Crystal; Space group; Theory; Remark; Result
ordered Sn0.5Ge0.2Si0.3; Imm2; PBEsol; without LO-TO splitting; highest optical phonon frequency at Γ 395 cm^-1
Pm-3m LiTl(100) on Pbca PdS2(001); -; r2SCAN+rVV10; this method failed a lab check: work of separation; interface separation energy 1.03 J m-2